When GaSiZr4 (space group P4/mcc) is calculated with r2SCAN, the V/N is 20 Å³ per atom.